First-principles data

We ran hybrid DFT (HSE06) on CaAs2O6 [P-31m] and found that its calculated least direct gap is 6.09 eV.
We ran DFT (r2SCAN) on cubic CdLi$_2$Sn [Fm$\bar{3}$m] and found that its permittivity at 633 nm (ε1) is -20 and its permittivity at 633 nm (ε2) is 56.
When tetragonal InGaSb$_2$(100) [zincblende (110)] with a cubic SrTe(100) overlayer is calculated with r2SCAN+rVV10 with HSE06 band edges, the valence offset (film less substrate) is -0.79 eV and the conduction offset (film less substrate) is 1.29 eV.
When CaPdSb [Pnma] is calculated with DFT (r2SCAN), the field gradient Vzz (Ca) is 0.42 ×10²¹ V/m², the field gradient's asymmetry (Ca) is 0.36, the quadrupole coupling size (Ca) is 0.410 MHz, the highest NQR line (Ca) is 0.087 MHz, the field gradient Vzz (Pd) is 4.17 ×10²¹ V/m² and the field gradient's asymmetry (Pd) is 0.13.
When triclinic GaNa$_6$P$_3$ [P$\bar{1}$] is calculated with DFT (r2SCAN), the electron mass (at 5° from a) is 0.19 m_e, the electron mass (at 8° from the normal to the ac plane) is 0.20 m_e and the electron mass (at 4° from the normal to the ab plane) is 0.63 m_e.
When tetragonal AgGe$_2$Mg$_2$ [P4/mbm] is calculated with DFT (r2SCAN), the interband ε2 (3 eV) is 17 and the interband ε2 (5 eV) is 5.5.
We ran r2SCAN+rVV10 shifted to the HSE06 gap on monoclinic SSe$_5$Sr$_6$ [C2/m] and found that its onset of direct absorption at 1 per μm is 3.68 eV, its calculated onset above band gap is 0.58 eV, its onset of direct absorption at 10 per μm is 3.84 eV, its direct absorption at 589 nm is 0.00 per μm and its efficiency of an ideal solar cell 0.5 μm thick by direct absorption is 0.5 %.
When La$_{0.58}$Ge$_{0.24}$Hf$_{0.18}$O$_{1.71}$ glass is calculated with DFT (r2SCAN) (remark: a learned potential made the glass), the static dielectric constant is 20.805.